First-principles data

When Sc2TiN3 (space group I4/mmm) is calculated with DFT (r2SCAN), the relative spread of the superconducting gap over the Fermi surface (r2SCAN, with any SOC correction) is 319 %, the clean-limit λ_L (r2SCAN, SOC-corrected where applicable) is 47 nm, the ξ_0 (clean limit, r2SCAN + any SOC correction) is 505 nm, the product λ⟨ω²⟩ of EPC constant and mean square phonon frequency in r2SCAN, with any SOC correction is 840 meV² and the logarithmic moment ω_log of the Eliashberg spectral function at the r2SCAN level, after any spin-orbit correction is 34.6 meV.